Q: What does Eliashberg theory (on r2SCAN's linear response, with PBEsol's spin-orbit correction) give for Sc5GeTe5 [#12]?
A: The Sommerfeld coefficient γ (r2SCAN, SOC-corrected where applicable) is 8.81 mJ/(mol K²), the superconducting transition temperature from anisotropic Eliashberg theory in r2SCAN, including any correction for spin-orbit coupling is 0.0 K, the electron-phonon coupling constant is 0.17, the superconducting transition temperature from isotropic Eliashberg theory is 0.0 K, the λ × mean-squared phonon energy from r2SCAN (SOC correction included, if any) is 71 meV² and the Allen-Dynes logarithmic average frequency ω_ln (r2SCAN, any SOC correction included) is 16.7 meV.

Task: estimate the LDA result for InAu2Co [#47].
Answer: volume per atom 15.5 Å³/atom

Task: estimate the r2SCAN result for Tm2SiO5 [P21/c] (at 300 K).
Answer: median speed of heat-carrying phonons along the lowest-κ direction 1.3 km/s and median τ of heat-carrying phonons along the direction of lowest κ 9.9 ps

Q: What does r2SCAN give for ZnPd2Y3 [#164]?
A: The imaginary part of the interband dielectric function at 3 eV is 5.7 and the imaginary part of the interband dielectric function at 5 eV is 9.3.